Ag₆MoF₁₂ (R-3, No. 148); HSE06; sizes of the largest moments within atomic spheres (Mo) 0.55 μB; sizes of the largest moments within atomic spheres (Ag) 0.11 μB
La₂InGaO₆ (P2₁/c, No. 14), at 600 K; r2SCAN; lattice thermal conductivity 2.4 W/(m K); isotopically pure lattice thermal conductivity 2.4 W/(m K); lattice thermal conductivity in 100 nm grains 2.0 W/(m K); lattice thermal diffusivity 0.79 mm²/s; isochoric heat capacity 3.03 MJ/(m³ K); heat capacity weighted anharmonic linewidth percent of frequency 7.0
CsLuFeS₃ (Cmcm, No. 63); r2SCAN+rVV10 shifted to the HSE06 gap; refractive index at long wavelengths 2.30; electronic permittivity 5.27; refractive index at 589 nm 2.90; birefringence at long wavelengths 0.372; birefringence at 589 nm 1.510; onset of direct absorption at 1 per μm 2.03 eV
copper germanium telluride(010) surface (Pnma, No. 62); r2SCAN; surface energy 0.19 J/m2